DFT results

Within DD-RSH-CAM, carbon on the phosphorus site in hexagonal calcium copper zinc phosphide (Ca2CuZn2P3) (space group No. 194) (4f site at (1/3, 2/3, 0.07)) is found to have a charge-state transition level (-/0) referenced to the VBM of 0.02 eV and a charge-state transition level (-/0) under the CBM of 0.92 eV.